DFT results

## As2O6Pb(0001) surface (P-31m)
r²SCAN results
surface ionization energy: 5.6 eV

## Na3Sr2PaO6 (C2/m)
r2SCAN shifted to the HSE06 gap results
refractive index at long wavelengths: 1.76
electronic permittivity: 3.10
refractive index at 589 nm: 1.79
birefringence at long wavelengths: 0.057
birefringence at 589 nm: 0.060
Abbe number: 43